{"formula": "monoclinic Zn₃TeS₂(101)", "sg": "Cc", "case": "outermost layer Zn, subsurface ZnTeS₂, from the bulk band edges", "xc": "DFT-HSE06", "surface electron affinity [eV]": 3.5}
{"formula": "melilite-type Er₂Be₂GeO₇", "xc": "DFT-r2SCAN", "electronic permittivity": 3.52, "ionic permittivity": 8.93, "refractive index": 1.88, "birefringence": 0.040, "reflectance below the gap": 0.093, "electronic polarisability [Å³ per formula unit]": 13.9}
{"formula": "orthorhombic Tb-Ni-Rh compound Tb₄Ni₃Rh", "sg": "Pmm2", "xc": "phonons alone in r2SCAN, at 300 K", "mean free path of electrons at 300 K in r2SCAN, with any correction for spin-orbit coupling [nm]": 4.2, "phonon-limited resistivity at 300 K in r2SCAN, with any correction for spin-orbit coupling [μΩ cm]": 37.59}
{"formula": "monoclinic CrTa₆C₃S₆", "sg": "C2/m", "xc": "DFT-r2SCAN", "mean Bader charge (Cr) [e]": 1.32, "mean Bader charge (Ta) [e]": 1.86, "mean Bader charge (C) [e]": -2.04, "mean Bader charge (S) [e]": -1.06}
{"formula": "tetragonal Ti-Ta-In compound Ti₄TaIn₃", "sg": "I4/mmm", "xc": "DFT-r2SCAN", "shear modulus [GPa]": 51.0, "Young's modulus [GPa]": 134, "Poisson ratio": 0.31, "density [g/cm³]": 8.08, "hydrostatic bulk modulus [GPa]": 120, "universal anisotropy index": 3.4}
{"formula": "Mg2Hf2AsP3", "sg": "Pm", "case": "at 3 GPa", "xc": "DFT-r2SCAN", "lowest optical phonon at the zone centre (negative if imaginary) [cm⁻¹]": 66.43}
{"formula": "Ba3ZrTi2O9", "sg": "P-3m1", "case": "holes", "xc": "HSE06 + spin-orbit coupling", "Seebeck coefficient at 600 K (doping 1e+18 per cm³) [μV/K]": 809, "Seebeck coefficient at 600 K (doping 1e+19 per cm³) [μV/K]": 611, "Seebeck coefficient at 600 K (doping 1e+20 per cm³) [μV/K]": 413, "Seebeck coefficient at 600 K (doping 1e+21 per cm³) [μV/K]": 216}
{"formula": "orthorhombic Y-Co-In compound Y₂Co₂In", "sg": "Immm", "xc": "DFT-r2SCAN", "width of hyperbolic range [eV]": 0.00, "mean interband ε2 from 800 to 2500 nm": 36}
{"formula": "tetragonal La₄SnSe₂S", "sg": "I4/mmm", "xc": "DFT-PBEsol", "elastic constant C33 [GPa]": 183.1, "elastic constant C44 [GPa]": 20.42, "highest zone-centre vibration of the computed cell [cm⁻¹]": 249.7, "energy of mixing from La4SnSe3 and La4SnS3 in the I4/mmm structure [meV/atom]": -0.366, "Poisson's ratio (Hill average)": 0.278, "longitudinal speed of sound in a polycrystal [km/s]": 4.315}
{"formula": "tetragonal K₂WOCl₅", "sg": "I4mm", "case": "on the lattice of Rb2WOCl5", "xc": "DFT-PBEsol", "lowest optical phonon at the zone centre (negative if imaginary) [cm⁻¹]": -42.24}
{"formula": "CaMn(CO3)2", "sg": "R-3", "case": "neutral Ca vacancy, Ca-rich", "xc": "r2SCAN+U", "change of net moment [μB]": 0.0}
{"formula": "tetragonal Pd-Al-Sn compound Pd₅AlSn", "sg": "P4/mmm", "xc": "DFT-r2SCAN", "states at the Fermi level [per eV per atom]": 0.28}